{"formula": "tetragonal LaOs2Si2", "sg": "I4/mmm, tetragonal", "xc": "DFT-r2SCAN", "Si 3p orbital occupancy per atom": 2.8, "DOS-weighted average of E − EF over occupied Si 3p states [eV]": -3.79}
{"formula": "orthorhombic Ge5Te4S", "sg": "Imm2, orthorhombic", "case": "mobile electrons", "xc": "r2SCAN + SOC", "remark": "The undoped crystal's own electrons and holes change the coefficient by 10 μV/K or more up to 10¹⁹ per cm³ at 600 K and up to 10²⁰ at 900 K, and the second set's often at heavier doping and lower temperature too. Those values, of which some even have their sign reversed, hang on the gap, and on giving electrons and holes the same relaxation time. r2SCAN usually makes a gap too narrow. HSE06 gives these bands a gap of 0.47 eV", "largest ratio of power factor to scattering time at 300 K with a thermopower of at least 100 μV/K in magnitude [×10¹⁰ W/(m K² s)]": 9.5}